PBE+D3 predicts that β-Ti3Au has a spin moment of Ti of 0.00 μB.